Calculations on the InP(110)/La interface with DFT-r2SCAN yield an interface energy of -3.66 J/m².
With DFT-r2SCAN, we obtain for tetragonal Mo2WNb (No. 123) a plasma frequency of 7.35 eV, a rms Fermi velocity of 8.74 ×10⁵ m/s, a resistivity times mean free path of 8.48 ×10⁻¹⁶ Ω m², a lowest plasma frequency of 7.34 eV, a highest plasma frequency of 7.36 eV and a resistivity times mean free path along best axis of 8.44 ×10⁻¹⁶ Ω m².
Calculations on Ti3V3Ir2 (R32) with DFT-r2SCAN yield a states at the Fermi level per eV per atom of its element (Ti 3d) of 0.68, a states at the Fermi level per eV per atom of its element (V 3d) of 0.90 and a states at the Fermi level per eV per atom of its element (Ir 5d) of 0.30.
With r²SCAN+DMFT at 600 K with a fixed double counting, we obtain for Γ-Zn9Fe4 a resistivity's change with a tenth of the assumed scattering rate of 1 % and a paramagnet's electronic thermal conductivity at 600 K by DMFT of 9.2 W/(m K).
Calculations on cubic Al3Fe3Ge4 (No. 229) with DFT-r2SCAN yield a volume of 15 Å³ per atom.
Calculations on cubic MgNiCoMn (No. 216) with LDA+SOC yield a calculated band gap of 0.0 eV.
With DFT-r2SCAN, we obtain for C40 NbSi2 a resistivity at 300 K (a) of 40 μΩ cm and a resistivity at 300 K (c) of 21 μΩ cm. In the lab, it shows a resistivity of 39.2 μΩ cm (CrSi2 type, single crystal, in the basal plane, 298 K) and a resistivity of 22.01 μΩ cm (single crystal, along c, 293 K).
With DFT-PBEsol, we obtain for orthorhombic ZnCaBaP2 (No. 36) a calculated smallest direct gap of 0.650 eV.
Calculations on monoclinic Sn5Te6 (No. 12) with MACE-MPA-0 (machine-learned potential) yield a formation energy of -0.3 eV per atom.
Calculations on orthorhombic CrCoCs2S4 (No. 70) with r²SCAN+rVV10 yield an electron density of states mass of 4.8 m_e, an effective density of conduction states at 300 K of 2.6e+20 per cm³, a distance to the next conduction band of its spin of 0.00 eV, a distance to the conduction bottom of the other spin of 1.16 eV, a hole mass of 2.9 m_e and a hole density of states mass of 4.0 m_e.
Calculations on F replacing O (F(O)) in monoclinic RhSr2SbO6 (No. 14) (site 4e at 0.19 0.21 0.46, in the growth that favours it most) with r²SCAN with HSE06 band edges (remark: further charges may be stable) yield a formation energy with Fermi level in mid gap of 1.17 eV.
Calculations on CaSnVF6 (P-31c) with r²SCAN+U yield a field gradient Vzz (Ca) of 2.46 ×10²¹ V/m², a field gradient's asymmetry (Ca) of 0.00, a quadrupole coupling size (Ca) of 2.43 MHz, a highest NQR line (Ca) of 0.520 MHz, a field gradient Vzz (Sn) of 0.47 ×10²¹ V/m² and a field gradient's asymmetry (Sn) of 0.00.
Calculations on cubic Y4AsSe3 (No. 221) with DFT-r2SCAN yield a density of states within about 0.4 eV of the Fermi level of 0.420 states/eV per atom.
With DFT-HSE06, we obtain for a (121)-oriented tetragonal Sn2CdBeP4 surface (No. 82) (top layer a half-occupied layer of P, then Sn, from the bulk band edges) a surface electron affinity of 3.9 eV.
Calculations on tetragonal LiSrBa (No. 107) with DFT-r2SCAN yield a volume of 48 Å³ per atom.
With r²SCAN+U+rVV10, we obtain for triclinic MoHgCl5 (No. 2) a volume of 28 Å³ per atom.